First-principles data

## Sr$_{2}$MnRh$_{4}$Sn$_{3}$ (space group No. 115)
r2SCAN results
product of resistivity and electron mean free path along the least favourable axis: 28.6 ×10⁻¹⁶ Ω m²

## Ag$_{4}$MnCl$_{6}$F (space group No. 216)
r2SCAN+U+rVV10 results
m(Ag): -0.07 μ_B
m(Mn): 4.22 μ_B
m(Cl): -0.04 μ_B

## RbNaSiS$_{3}$ (space group No. 2)
r2SCAN+rVV10 results
convex hull distance ΔE$_{hull}$: 10 meV atom⁻¹
E$_{coh}$: 3.91 eV atom⁻¹
crystal density: 2.52 g/cm³

## zirconium disulfide (ZrS$_{2}$) (space group No. 11)
r2SCAN results
hole effective mass at 3° from the normal to the ab plane: 0.56 m₀
m$_{h}$* along b: 0.70 m₀
effective mass of holes at 3° to the a-axis: 1.1 m₀

## Zr$_{3}$PtGa$_{5}$ (space group No. 189)
PET-OMat-S (machine-learned potential) results
elastic tensor component C$_{44}$: 74.99 GPa
ν$_{VRH}$: 0.332
longitudinal sound velocity v$_{l}$ (polycrystalline): 4.499 km/s
polycrystalline transverse sound velocity: 2.255 km/s
θ$_{D}$ from the mean sound velocity: 288.1 K

## BaLaCoO4 (space group Cm)
r2SCAN+U results
g(E$_{F}$): 0.12 per eV per atom

## Ti$_{5}$Ga$_{3}$ (space group No. 15)
r2SCAN results
length of lattice vector a: 11.36 Å
b: 10.23 Å
lattice constant c: 4.955 Å

## Ta$_{8}$Fe (space group No. 139)
r2SCAN results
shear modulus of elasticity: 51.4 GPa
elastic modulus: 142 GPa
Poisson ratio: 0.38
crystal density: 16.1 g/cm³
bulk modulus −V(∂P/∂V): 193 GPa
elastic anisotropy index Aᵁ: 0.14

## Ti$_{2}$CrSi$_{6}$ (space group No. 21)
r2SCAN results
principal component of the electric field gradient at the titanium site: -2.09 ×10²¹ V/m²
asymmetry parameter η of the Ti EFG tensor: 0.52
magnitude of e²qQ/h at the Ti site: 12.5 MHz
highest NQR transition frequency for Ti: 2.60 MHz
principal component of the electric field gradient at the chromium site: 2.06 ×10²¹ V/m²
asymmetry parameter η of the Cr EFG tensor: 0.06

## Cd2AsI (space group I-42d), temperature: 300
Boltzmann equation in the hybrid HSE06 results
HSE06-BTE average phonon linewidth normalized by frequency at 300 K: 10.80 %

## CaLaNi$_{4}$Ge$_{4}$ (space group No. 123)
r2SCAN results
magnitude of e²qQ/h at the La site: 3.73 MHz
highest NQR transition frequency for La: 0.799 MHz
principal component of the electric field gradient at the nickel site: 0.24 ×10²¹ V/m²
asymmetry parameter η of the Ni EFG tensor: 0.59
magnitude of e²qQ/h at the Ni site: 0.944 MHz
highest NQR transition frequency for Ni: 0.498 MHz

## Mn5Ru (space group Cmmm)
r2SCAN results
average Mn Bader charge: 0.23 e
average Ru Bader charge: -1.13 e

## Sb(0001) on AlP(110)
r2SCAN+rVV10 results
remark: this method failed a lab check: work of separation
interface separation energy: 0.458 J m⁻²

## Ge(100) contacted by Pt$_{2}$Si
r2SCAN with HSE06 band edges results
Schottky barrier to the conduction band: 0.68 eV
Schottky barrier to the valence band: -0.03 eV

## lithium azide (LiN$_{3}$) (space group No. 12)
HSE06+D3 results
calculated energy gap: 5.1 eV

## LaCo$_{8}$P$_{5}$ (space group No. 59)
r2SCAN results
compression modulus: 184 GPa

## Ba$_{3}$(BO$_{3}$)As (space group No. 194), Ba vacancy, 4f site at (1/3, 2/3, 0.6)
r2SCAN with HSE06 band edges results
remark: further charges may be stable
double acceptor level (2-/-) above E$_{v}$: 0.62 eV
double acceptor level (2-/-) below E$_{c}$: 1.68 eV

## Fr$_{3}$(B$_{12}$H$_{12}$)Cl (space group No. 166)
r2SCAN shifted to the HSE06 gap results
photon energy at which the direct absorption coefficient reaches 1 μm⁻¹: 6.09 eV
calculated optical absorption onset relative to E$_{g}$: 0.09 eV
photon energy at which the direct absorption coefficient reaches 10 μm⁻¹: 7.26 eV
direct optical absorption coefficient α at λ = 589 nm: 0.00 per μm
ideal solar cell efficiency for a 0.5 μm thick absorber with direct absorption only: 0.0 %

## C18H10O4 (space group P-1)
HSE06+D3(BJ) results
remark: doubtful: the cell isn't fully relaxed
heat of formation: -0.2 eV atom⁻¹

## MnSn$_{5}$Cl$_{12}$ (space group No. 12)
r2SCAN+U+rVV10 results
net magnetization: 0.3 Bohr magnetons per atom

## MnF4 (space group P21/c)
HSE06 results
electronic dielectric constant: 2.71
n: 1.65
birefringence Δn: 0.111
R (below E$_{g}$): 0.060
α$_{el}$: 5.07 Å³ per formula unit

## Sr$_{3}$Al$_{2}$SnO$_{9}$ (space group No. 164)
r2SCAN results
net μ$_{spin}$ (SOC): 2.00 μB per formula unit

## RbIn$_{3}$Br$_{4}$ (space group No. 65)
r2SCAN+rVV10 results
NN In–Br separation: 3.28 Å
NN Rb–Br separation: 3.34 Å

## Co$_{2}$Sn$_{3}$S$_{3}$ (space group No. 148)
r2SCAN results
convex hull distance ΔE$_{hull}$: 0.0 meV atom⁻¹
E$_{coh}$: 3.91 eV atom⁻¹
crystal density: 6.29 g/cm³
ΔE$_{f}$ with SOC: -0.399 eV atom⁻¹